Computed values

Crystal & Symmetry & Method & Square of the largest thickness-shear coupling factor k [%] & Thin-film piezo coefficient e31f (max.) [C m⁻²] & Maximum energy harvesting figure of merit [GPa] \\
\hline
AgMg2AlS4 & I-42m & r2SCAN & 4.5 & 0.30 & 1.5 \\